Zr4BiAsP2 (P-6m2, #187) by DFT-r2SCAN → color coordinate L* 76, color coordinate a* -1, CIELAB b* (+ yellow, − blue) 4, chroma C* 4
TiV2C2 (Immm, #71) by DFT-r2SCAN → color coordinate L* 78, color coordinate a* -4, CIELAB b* (+ yellow, − blue) 7, chroma C* 8
Ag8AuIn2 (C2/m, #12) by DFT-r2SCAN → color coordinate L* 91, color coordinate a* -2, CIELAB b* (+ yellow, − blue) 6, chroma C* 6
Ca3Zn2Ge2 (C2/m, #12) by DFT-r2SCAN → color coordinate L* 77, color coordinate a* -2, CIELAB b* (+ yellow, − blue) 3, chroma C* 3
Sc6RhSe2 (P-62m, #189) by DFT-r2SCAN → color coordinate L* 76, color coordinate a* 1, CIELAB b* (+ yellow, − blue) 14, chroma C* 14
Ca2InGa (P4/mmm, #123) by DFT-r2SCAN → color coordinate L* 83, color coordinate a* 9, CIELAB b* (+ yellow, − blue) 8, chroma C* 12
La5Sb2AsN (P4/mmm, #123) by r2SCAN+rVV10 → color coordinate L* 64, color coordinate a* -2, CIELAB b* (+ yellow, − blue) 0.00, chroma C* 2
Co3Ge (Fm-3m, #225) by DFT-r2SCAN → color coordinate L* 83, color coordinate a* -8, CIELAB b* (+ yellow, − blue) 19, chroma C* 21
Pd2Pt3 (I4/mmm, #139) by DFT-r2SCAN → color coordinate L* 90, color coordinate a* 0.00, CIELAB b* (+ yellow, − blue) 4, chroma C* 4
HfZr4Cu (P4/mmm, #123) by DFT-r2SCAN → color coordinate L* 80, color coordinate a* 2, CIELAB b* (+ yellow, − blue) 3, chroma C* 3
La5Ir2AuIn2 (P4/mbm) by DFT-r2SCAN → color coordinate L* 76, color coordinate a* 2, CIELAB b* (+ yellow, − blue) 3, chroma C* 4
NbCo4Cu (F-43m, #216) by DFT-r2SCAN → color coordinate L* 80, color coordinate a* 3, CIELAB b* (+ yellow, − blue) 1, chroma C* 3
Sc2ZrIn3 (P4/mmm, #123) by DFT-r2SCAN → color coordinate L* 74, color coordinate a* 1, CIELAB b* (+ yellow, − blue) -1, chroma C* 2
Sn4SbTe7 (P-3m1) by r2SCAN+rVV10 → color coordinate L* 80, color coordinate a* 1, CIELAB b* (+ yellow, − blue) 0.00, chroma C* 1
DySb (Fm-3m) by r2SCAN+rVV10 → color coordinate L* 68, color coordinate a* 0.00, CIELAB b* (+ yellow, − blue) 1, chroma C* 1
TiNbGe2Sb2 (P4mm, #99) by DFT-r2SCAN → color coordinate L* 78, color coordinate a* -2, CIELAB b* (+ yellow, − blue) -2, chroma C* 3